Calculated properties

At the DFT (PBE) level, Cd4Se3S (P-43m) shows a volume of the conventional unit cell (8 atoms) of 230.8 Å³.
At the HSE06 hybrid DFT level, K2ZnGeS4 (I-42m, No. 121) shows a volume of the conventional unit cell of 381.0 Å³ and a number of formula units Z of 2.
According to r2SCAN meta-GGA, Cu6Ga2N (Fm-3m, No. 225) has a volume of the conventional unit cell (Z = 4) of 434.2 Å³.
At the SevenNet-0 (machine-learned potential) level, TiGeO4 (P-4m2) shows a volume of the conventional unit cell of 62.04 Å³, a number of formula units Z of 1 and a volume per atom of 10.34 Å³.
According to OFR2, La2AuAg3 (Pmm2, No. 25) has a volume of the conventional unit cell of 142.0 Å³ and a number of formula units Z of 1.
According to DFT (PBE), ilmenite NiTiO3 has a volume of the conventional unit cell (hexagonal axes, 30 atoms) of 307.2 Å³ and a volume per atom of 10.24 Å³.
At the DFT (PBEsol) level, W3Mn3Pt2 (P-6m2) shows a volume of the conventional unit cell (Z = 1) of 109.8 Å³.
At the PET-OMat-S (machine-learned potential) level, Mn4Co3Ni (I4/mmm, No. 139) shows a volume of the conventional unit cell (16 atoms) of 189.3 Å³.
At the HSE06 hybrid DFT level, BaCd2O3 (Immm) shows a volume of the conventional unit cell (Z = 2) of 186.6 Å³.
According to MACE-MPA-0 (machine-learned potential), Ge5Si11 (Pm) has a volume of the conventional unit cell of 339.8 Å³, a number of formula units Z of 1 and a volume per atom of 21.24 Å³.
At the OFR2 level, cubic TiS2 shows a volume of the conventional unit cell (Z = 16) of 914.2 Å³.
At the DFT-LDA level, Si5Ge3 (P-43m, No. 215) shows a volume of the conventional unit cell (8 atoms) of 162.6 Å³ and a volume per atom of 20.33 Å³.
According to r²SCAN+U, CoVF9 (P1, No. 1) has a volume of the conventional unit cell (Z = 1) of 138.8 Å³.
At the r²SCAN+D3 level, CuNCl (C2/m, No. 12) shows a volume of the conventional unit cell (Z = 4) of 220.2 Å³ and a volume per atom of 18.35 Å³.
At the r2SCAN meta-GGA level, YbNiN (P4_2/mmc, No. 131) shows a volume of the conventional unit cell of 83.64 Å³ and a number of formula units Z of 2.
At the PBEsol+D3(BJ) level, Mg2CdZnO4 (R3m, No. 160) shows a volume of the conventional unit cell (hexagonal axes) of 244.1 Å³ and a number of formula units Z of 3.
At the WC level, Pb2HfTiO6 (P4/mmm, No. 123) shows a volume of the conventional unit cell of 131.1 Å³ and a number of formula units Z of 1.
At the HSE06 hybrid DFT level, BaRu2O6 (P-31m, No. 162) shows a volume of the conventional unit cell (9 atoms) of 133.5 Å³.
At the rev-vdW-DF2 level, HfTiSe4 (C2/m, No. 12) shows a volume of the conventional unit cell (12 atoms) of 278.3 Å³.
According to rVV10, TaSnSe4 (C2/m) has a volume of the conventional unit cell of 309.7 Å³ and a number of formula units Z of 2.
According to r²SCAN+rVV10, KAcSn2Cl8 (P-1, No. 2) has a volume of the conventional unit cell of 379.9 Å³ and a number of atoms in the cell of 12.
According to DFT (PBE), Mg2NbO4 (Imma, No. 74) has a volume of the conventional unit cell (28 atoms) of 322.1 Å³.
At the r2SCAN meta-GGA level, Ru2ZrSi (Fm-3m, No. 225) shows a volume of the conventional unit cell of 235.7 Å³ and a number of atoms in the cell of 16.
According to r²SCAN+U, Cu2CoO4 (Fd-3m, No. 227) has a volume of the conventional unit cell of 562.8 Å³ and a number of atoms in the cell of 56.